Simulation summary

formula & space group & functional & result \\
\hline
BiTaTi2Zr4 & Amm2 & PBEsol & volume of the conventional unit cell (Z = 2) 326.3 Å³; volume per atom 20.39 Å³ \\
Ag3As5Ru2 & C2/m & r²SCAN+rVV10 & volume of the conventional unit cell 703.6 Å³; number of formula units Z 4; volume per atom 17.59 Å³ \\